CuTa2W (Fm-3m) | DFT (PBEsol) | unit cell volume (Z = 4): 253.2 Å³
ordered Ga0.5Al0.5Sb0.25P0.25As0.5 (Aem2) | r2SCAN meta-GGA | unit cell volume (32 atoms): 756.1 Å³
ZnPb (P-6m2) | revTPSS | unit cell volume: 45.56 Å³ | number of atoms in the cell: 2
AsSe2Tl (P21/c) | DFT (PBEsol) | unit cell volume (Z = 16): 1684 Å³
Ba3H2Mn2O7 (C2) | r²SCAN+rVV10 | unit cell volume (Z = 2): 361.5 Å³ | volume per atom: 12.91 Å³
CuLaOTe (P4/nmm) | r2SCAN meta-GGA | unit cell volume: 163.7 Å³ | number of formula units Z: 2 | volume per atom: 20.46 Å³
rock-salt CHf (Fm-3m) | optB88-vdW | unit cell volume: 100.4 Å³ | number of formula units Z: 4
Ge2PtS4Se2 (Cm) | rVV10 | unit cell volume: 382.8 Å³ | number of atoms in the cell: 18 | volume per atom: 21.27 Å³